{"formula": "L21 InAu2La", "xc": "PBEsol", "cell volume V [Å³]": 359.3, "number of atoms in the cell": 16, "volume per atom [Å³]": 22.45}
{"formula": "AgNbO3 (silver niobate)", "sg": "R3c", "xc": "r2SCAN", "cell volume (hexagonal axes, Z = 6) [Å³]": 368.1}
{"formula": "MgAuCa2", "sg": "P4/mmm", "xc": "BLYP", "unit cell volume (4 atoms) [Å³]": 109.5, "volume per atom [Å³]": 27.38}
{"formula": "Cd2STe", "sg": "Cm", "xc": "PBEsol", "unit cell volume [Å³]": 191.7, "number of formula units Z": 2}
{"formula": "Al5Pt", "sg": "P-3m1", "xc": "LDA", "cell volume V (6 atoms) [Å³]": 92.66, "volume per atom [Å³]": 15.44}
{"formula": "Ge13Sn3", "sg": "Cm", "xc": "PBEsol", "cell volume V (32 atoms) [Å³]": 798.1}
{"formula": "PbBr2", "sg": "P42/mnm", "xc": "PBE", "conventional cell volume (6 atoms) [Å³]": 238.2}
{"formula": "Rb2ThRe2N6", "sg": "C2/m", "xc": "r2SCAN", "unit cell volume (Z = 2) [Å³]": 440.7, "volume per atom [Å³]": 20.03}
{"formula": "In2SrAs2", "sg": "P63/mmc", "xc": "revPBE+D3", "unit cell volume [Å³]": 278.8, "number of atoms in the cell": 10}
{"formula": "Cd2SiO4", "sg": "I-42m", "xc": "HSE06", "volume of the conventional unit cell (Z = 2) [Å³]": 215.9}
{"formula": "wurtzite GaP", "sg": "P63mc", "xc": "CHGNet 0.3.0 (machine-learned potential)", "cell volume V (Z = 2) [Å³]": 83.28}
{"formula": "C12H15NO4", "sg": "P-1", "xc": "r2SCAN+rVV10", "volume of the unit cell (Z = 2) [Å³]": 540.8}